First-principles data

DFT (r2SCAN) predicts that the strontium yttrium tantalum oxide Sr₂YTaO₆ (P2₁/c) has a lattice thermal conductivity along the a axis at 300 K from the Boltzmann transport equation with r2SCAN of 3.08 W m-1 K-1, a lattice thermal conductivity along the b axis at 300 K (BTE, r2SCAN) of 3.04 W m-1 K-1, a lattice thermal conductivity κ_L in the c direction at 300 K from the phonon BTE with the r2SCAN functional of 3.22 W m-1 K-1, a phonon mean-free-path at a normalised accumulated thermal conductivity of 0.5 at 300 K (Peierls–Boltzmann equation, r²SCAN) of 25.3 nm, an average LTC at 300 K excluding isotope scattering, from r2SCAN Boltzmann transport calculations of 3.15 W m-1 K-1 and a 4-phonon to total scattering rate ratio for heat-carrying modes (phonon BTE, r2SCAN, 300 K) of 10.1 %.
r2SCAN+rVV10 predicts that In4Sb3As (I-42m) (remark: without scattering by electrons) has a lattice thermal conductivity along the a axis at 300 K from the Boltzmann transport equation with r2SCAN of 11.47 W m-1 K-1, a lattice thermal conductivity along the b axis at 300 K (BTE, r2SCAN) of 11.47 W m-1 K-1, a lattice thermal conductivity κ_L in the c direction at 300 K from the phonon BTE with the r2SCAN functional of 10.44 W m-1 K-1, an average LTC at 300 K excluding isotope scattering, from r2SCAN Boltzmann transport calculations of 11.15 W m-1 K-1 and a r2SCAN-BTE phonon thermal conductivity at 300 K, maximised over all directions of 11.47 W m-1 K-1.